Computed values

BeN4Si2Zn (space group I-4) by ensemble Monte Carlo (on r2SCAN's valleys corrected by HSE06) -> drop in electron drift velocity from its peak to its value at twice the peak field 12 %, electron peak velocity v_peak 2.38 10⁷ cm/s, field strength at which the electron drift velocity rises to 90% of its maximum 280 kV/cm, electron mobility parallel to the electric field (Monte Carlo) 860 cm²/Vs, ensemble-averaged electron energy at a field strength of 100 kV/cm 0.073 eV, average electron velocity over the first 50 nm at 100 kV/cm 1.54 10⁷ cm/s
S4SeZn5 (space group I-4m2) by ensemble Monte Carlo (on r2SCAN's valleys corrected by HSE06) -> drop in electron drift velocity from its peak to its value at twice the peak field 35 %, electron peak velocity v_peak 1.84 10⁷ cm/s, field strength at which the electron drift velocity rises to 90% of its maximum 48 kV/cm, electron mobility parallel to the electric field (Monte Carlo) 540 cm²/Vs, electric field at peak electron drift velocity 62 kV/cm, ensemble-averaged electron energy at a field strength of 100 kV/cm 0.794 eV
Cd4SeTe3 (space group P-43m) by ensemble Monte Carlo (on r2SCAN's valleys corrected by HSE06) -> drop in electron drift velocity from its peak to its value at twice the peak field 26 %, electron peak velocity v_peak 1.54 10⁷ cm/s, field strength at which the electron drift velocity rises to 90% of its maximum 11 kV/cm, electron mobility parallel to the electric field (Monte Carlo) 1200 cm²/Vs, electric field at peak electron drift velocity 15 kV/cm, ensemble-averaged electron energy at a field strength of 100 kV/cm 1.378 eV